compound & space group & theory & result \\
\hline
rock-salt SrO & Fm-3m & PBEsol+D3 & unit-cell volume 132.8 Å³; number of formula units Z 4 \\
YMoS3 & R-3 & r²SCAN & volume of the unit cell (hexagonal axes) 763.8 Å³; number of atoms in the cell 30; volume per atom 25.46 Å³ \\
C2Ge4SiSn & Pm, no. 6 & r²SCAN & unit-cell volume 133.4 Å³; number of formula units Z 1 \\
LuSiGeNbO8 & I-4m2 & GGA-PBE & cell volume V 278.3 Å³; number of atoms in the cell 24 \\
CdHg2SeTe2 & P3m1, no. 156 & r²SCAN & volume of the conventional unit cell 200.1 Å³; number of atoms in the cell 6 \\
copper tantalum fluoride CuTaF8 & P21/c, no. 14 & r²SCAN+rVV10 & cell volume V 517.6 Å³; number of atoms in the cell 40; volume per atom 12.94 Å³ \\
strontium tantalum sulfide Sr6TaS8 & Fm-3m, no. 225 & LDA & volume of the unit cell (60 atoms) 1565 Å³ \\
LiSc5Hf2(AsO4)8 & I-42m & r²SCAN & volume of the conventional unit cell 1104 Å³; number of formula units Z 2; volume per atom 11.50 Å³ \\
cubic scandium nitride & - & PW91 & conventional cell volume (Z = 4) 91.62 Å³; volume per atom 11.45 Å³ \\
AgC5N6H3 & P21/c, no. 14 & LDA & unit cell volume (60 atoms) 581.6 Å³; volume per atom 9.693 Å³ \\
CdI2O2Pb2 & C2/m, no. 12 & r²SCAN+rVV10 & unit cell volume (14 atoms) 355.6 Å³; volume per atom 25.40 Å³ \\
strontium lutetium tantalum oxide Sr2LuTa3O11 & P63/m, no. 176 & HSE & unit cell volume 428.4 Å³; number of atoms in the cell 34 \\
lithium magnesium germanide LiMg2Ge & Fm-3m, no. 225 & LDA & unit cell volume (Z = 4) 285.2 Å³ \\
Ba2PrMoO6 & C2/m & r²SCAN+U & unit cell volume (20 atoms) 317.0 Å³; volume per atom 15.85 Å³ \\
SrMnO3 & Pm-3m & r²SCAN+rVV10 & conventional cell volume 54.46 Å³; number of formula units Z 1 \\
TiAl3-type Pt3V & - & MACE-MPA-0 (machine-learned potential) & volume of the unit cell (8 atoms) 119.7 Å³ \\